DFT results

Compound	Symmetry	Case	Method	Remark	Result	observed
LaSF	P4/nmm	-	r2SCAN meta-GGA	-	modulus of rigidity (G) 47 GPa; elastic modulus 122 GPa	-
cubic Ni<sub>5</sub>AgSe<sub>8</sub>	F-43m	-	HSE06 hybrid DFT	-	calculated E<sub>gap</sub> 0.00 eV	-
orthorhombic AgFrF<sub>4</sub>	Immm	-	r2SCAN meta-GGA	-	density-of-states mass of conduction electrons 11 m_0; effective density of states in the conduction band at 300 K 9.3e+20 cm⁻³; energy distance from the lowest conduction band to the next 0.14 eV; hole effective mass m<sub>h</sub>* 3.7 m_0; m<sub>dh</sub>* 6.1 m_0; hole effective density of states (Nv) at 300 K 3.8e+20 cm⁻³	-
orthorhombic Sr<sub>4</sub>Ba<sub>3</sub>O<sub>7</sub>	Immm	K<sub>Ba</sub>, Wyckoff position 4i (0, 0, 0.15)	r²SCAN with HSE06 band edges	further charges may be stable	unpaired-spin count for q = 0 1; unpaired-spin count for q = -1 0.00	-
tetragonal uranium oxyselenide (UOSe)	P4/nmm	(001)-oriented surface, Se termination above U	r2SCAN meta-GGA	-	E<sub>vac</sub> − E<sub>F</sub> 5.60 eV	-
trigonal Bi<sub>2</sub>FeBa<sub>3</sub>O<sub>9</sub>	P-3m1	at a pressure of 3 GPa	DFT (PBEsol)	-	frequency of the lowest Γ-point optical mode (negative values denote imaginary frequencies) 20.55 cm^-1	-
Ag2ScInO4	P-3m1	at 300 K	r2SCAN meta-GGA	-	50% thermal conductivity accumulation frequency 80 cm^-1; 90% thermal conductivity accumulation frequency 208 cm^-1	-
monoclinic AlLaSe<sub>2</sub>	Cm	at a pressure of 3 GPa	SCAN+rVV10	-	average volume per atom 23.7 Å³ per atom	-
trigonal Y<sub>2</sub>NaS<sub>3</sub>	P-3m1	-	r2SCAN meta-GGA	-	calculated E<sub>gap</sub> 0.00 eV	-
gamma-C2S	Pnma	-	r²SCAN+rVV10	-	formation energy -3.38 eV atom⁻¹	formation enthalpy = -2253 kJ/mol (γ, 298 K)
RbAlC2O6	R-3	-	PET-OMat-S (machine-learned potential)	-	C<sub>44</sub> 19.03 GPa; Poisson's ratio from the Hill-averaged bulk and shear moduli 0.260; longitudinal sound speed in the polycrystalline material 5.914 km s⁻¹; v<sub>t</sub> (polycrystal) 3.368 km s⁻¹; Debye temperature derived from elastic moduli 478.6 K	-
monoclinic Ni<sub>3</sub>Ag<sub>4</sub>Sb<sub>2</sub>O<sub>10</sub>	C2/m	temp. 300 K	r²SCAN+U	-	50% thermal conductivity accumulation frequency 48 cm^-1; 90% thermal conductivity accumulation frequency 186 cm^-1	-
monoclinic MgY<sub>3</sub>La	C2/m	-	r2SCAN meta-GGA	-	density of states at the Fermi level 0.85 per eV per atom	-
Tb3ONSe2	C2/m	-	HSE06 hybrid DFT	4f levels left out	calculated E<sub>gap</sub> 2.93 eV	-
Ni2ZnAl	P4/mmm	-	r2SCAN meta-GGA	-	formation energy -0.47 eV atom⁻¹	-
triclinic SnInF<sub>4</sub>	P-1	-	HSE06 hybrid DFT	-	calculated E<sub>gap</sub> 2.83 eV	-
monoclinic ordered Hg<sub>0.8</sub>Zn<sub>0.2</sub>Se<sub>0.2</sub>Te<sub>0.8</sub>	Cm	-	HSE06 hybrid DFT	-	calculated minimum direct band gap 0.276 eV	-
orthorhombic Cu<sub>2</sub>Fe<sub>2</sub>La<sub>3</sub>Si<sub>4</sub>	Immm	Cu<sub>La</sub><sup>0</sup> (15-fold site), supercell size: 33 atoms, reference: pure elements	HSE06 hybrid DFT	doubtful: it includes the strain energy of another functional's geometry	defect formation energy 3.57 eV	-
orthorhombic K<sub>2</sub>GeAs<sub>2</sub>	Ibam	temp. 300 K	r²SCAN+rVV10	-	median speed of heat-carrying phonons along the highest-κ direction 2.2 km s⁻¹; median relaxation time of heat-carrying phonons along the highest-κ direction 6.2 ps	-
monoclinic XeC<sub>2</sub>O<sub>4</sub>F<sub>2</sub>	C2/m	biaxially strained by -1.5% in the (100) plane	rVV10	-	m<sub>e</sub>* 2.34 m_0	-
orthorhombic TaSc<sub>3</sub>O<sub>7</sub>	Cmcm	-	r2SCAN meta-GGA	-	m<sub>e</sub>* 1.50 m_0	-
rhombohedral Co<sub>2</sub>Ti<sub>3</sub>WP<sub>6</sub>O<sub>24</sub>	R3	-	HSE06 hybrid DFT	-	calculated E<sub>gap</sub> 1.19 eV	-
orthorhombic TiSc<sub>2</sub>O<sub>5</sub>	Cmcm	-	r²SCAN+rVV10	-	volumetric mass density 3.64 g/cc; energy above the convex hull of competing phases 13 meV/atom; atomization energy per atom 7.15 eV atom⁻¹	-
tetragonal In<sub>4</sub>SbSe<sub>3</sub>	I4/mmm	-	r²SCAN+rVV10	-	C11 104 GPa; C12 38.1 GPa; C13 36.4 GPa; C33 120 GPa; C44 21.4 GPa; C66 21.1 GPa	-